cubic Li2IrIn (space group F-43m) | HSE06 with spin–orbit coupling | undoped Seebeck coefficient (300 K): -4 μV/K | undoped Seebeck coefficient (600 K): -8 μV/K | undoped Seebeck coefficient (900 K): -12 μV/K
tetragonal TiFe4Si3 (space group P4/mmm) | r2SCAN with spin–orbit coupling (remark: The undoped crystal's own electrons and holes change the coefficient by 10 μV/K or more up to 10¹⁹ per cm³ at 300 K, up to 10²⁰ at 600 K and up to 10²⁰ at 900 K, and the second set's often at heavier doping and lower temperature too. Those values hang on the gap, and on giving electrons and holes the same relaxation time. HSE06 gives these bands a gap of 1.10 eV) | undoped Seebeck coefficient (a, 300 K): 235 μV/K | undoped Seebeck coefficient (a, 600 K): 177 μV/K | undoped Seebeck coefficient (a, 900 K): 151 μV/K | undoped Seebeck coefficient (c, 300 K): 84 μV/K | undoped Seebeck coefficient (c, 600 K): -28 μV/K | undoped Seebeck coefficient (c, 900 K): -69 μV/K
hexagonal CaGa2P2 (space group P63/mmc) | HSE06 with spin–orbit coupling | undoped Seebeck coefficient (a, 600 K): -367 μV/K | undoped Seebeck coefficient (a, 900 K): -303 μV/K | undoped Seebeck coefficient (c, 600 K): 604 μV/K | undoped Seebeck coefficient (c, 900 K): 417 μV/K
tetragonal LaAgSb2 (space group P4/nmm) | r2SCAN with spin–orbit coupling (remark: The undoped crystal's own electrons and holes change the coefficient by 10 μV/K or more up to 10²¹ per cm³ at 300 K, up to 10²¹ at 600 K and up to 10²¹ at 900 K, and the second set's often at heavier doping and lower temperature too. Those values, of which some even have their sign reversed, hang on the overlap, and on giving electrons and holes the same relaxation time. r2SCAN can close a real gap) | undoped Seebeck coefficient (c, 300 K): 13 μV/K